1. YAl3C3 (P63/mmc), holes: r2SCAN+SOC (remark: The undoped crystal's own electrons and holes change the coefficient by 10 μV/K or more up to 10¹⁸ per cm³ at 300 K, up to 10¹⁹ at 600 K and up to 10²⁰ at 900 K, and the second set's often at heavier doping and lower temperature too. Those values, of which some even have their sign reversed, hang on the gap, and on giving electrons and holes the same relaxation time. r2SCAN usually makes a gap too narrow. HSE06 gives these bands a gap of 0.60 eV) Seebeck coefficient at 900 K (doping 1e+18 per cm³) -85 μV/K, Seebeck coefficient at 900 K (doping 1e+20 per cm³) 159 μV/K, Seebeck coefficient at 900 K (doping 1e+21 per cm³) 93 μV/K
2. FeB-type HfSi, p-type conduction: r2SCAN+SOC (remark: The undoped crystal's own electrons and holes change the coefficient by 10 μV/K or more up to 10²¹ per cm³ at 300 K, up to 10²¹ at 600 K and up to 10²¹ at 900 K, and the second set's often at heavier doping and lower temperature too. Those values, of which some even have their sign reversed, hang on the overlap, and on giving electrons and holes the same relaxation time. HSE06 gives these bands no gap) Seebeck coefficient at 900 K (doping 1e+18 per cm³) -30 μV/K, Seebeck coefficient at 900 K (doping 1e+19 per cm³) -29 μV/K, Seebeck coefficient at 900 K (doping 1e+20 per cm³) -27 μV/K, Seebeck coefficient at 900 K (doping 1e+21 per cm³) 0 μV/K
3. C10H16Li4N2O10 (P-1), electrons: HSE06+SOC (remark: The electrons are so heavy that they may hop rather than move in bands, which the calculation assumes) Seebeck coefficient at 900 K (doping 1e+18 per cm³) -783 μV/K, Seebeck coefficient at 900 K (doping 1e+19 per cm³) -585 μV/K, Seebeck coefficient at 900 K (doping 1e+20 per cm³) -386 μV/K, Seebeck coefficient at 900 K (doping 1e+21 per cm³) -181 μV/K
4. Be₂GeSiP₄ (#82), n-type conduction: HSE06+SOC Seebeck coefficient at 900 K (doping 1e+18 per cm³) -558 μV/K, Seebeck coefficient at 900 K (doping 1e+19 per cm³) -364 μV/K, Seebeck coefficient at 900 K (doping 1e+20 per cm³) -203 μV/K, Seebeck coefficient at 900 K (doping 1e+21 per cm³) -106 μV/K
5. Hf₂ZrNi₄Sb₄ (#121), n-type conduction: HSE06+SOC Seebeck coefficient at 900 K (doping 1e+18 per cm³) -257 μV/K, Seebeck coefficient at 900 K (doping 1e+19 per cm³) -482 μV/K, Seebeck coefficient at 900 K (doping 1e+20 per cm³) -304 μV/K, Seebeck coefficient at 900 K (doping 1e+21 per cm³) -133 μV/K
6. Ag₂Te₄O₁₁ (#2), n-type conduction: r2SCAN+SOC Seebeck coefficient at 900 K (doping 1e+18 per cm³) -688 μV/K, Seebeck coefficient at 900 K (doping 1e+19 per cm³) -490 μV/K, Seebeck coefficient at 900 K (doping 1e+20 per cm³) -294 μV/K, Seebeck coefficient at 900 K (doping 1e+21 per cm³) -104 μV/K
7. Mg₂Rh₅AlB₂ (#127), p-type conduction: r2SCAN+SOC (remark: The undoped crystal's own electrons and holes change the coefficient by 10 μV/K or more up to 10²¹ per cm³ at 300 K, up to 10²¹ at 600 K and up to 10²¹ at 900 K, and the second set's often at heavier doping and lower temperature too. Those values hang on the overlap, and on giving electrons and holes the same relaxation time. r2SCAN can close a real gap) Seebeck coefficient at 900 K (doping 1e+18 per cm³) 23 μV/K, Seebeck coefficient at 900 K (doping 1e+19 per cm³) 23 μV/K, Seebeck coefficient at 900 K (doping 1e+20 per cm³) 23 μV/K, Seebeck coefficient at 900 K (doping 1e+21 per cm³) 20 μV/K
8. SrAgTeF (P4/nmm), holes: r2SCAN+SOC Seebeck coefficient at 900 K (doping 1e+18 per cm³) 648 μV/K, Seebeck coefficient at 900 K (doping 1e+19 per cm³) 451 μV/K, Seebeck coefficient at 900 K (doping 1e+20 per cm³) 261 μV/K, Seebeck coefficient at 900 K (doping 1e+21 per cm³) 119 μV/K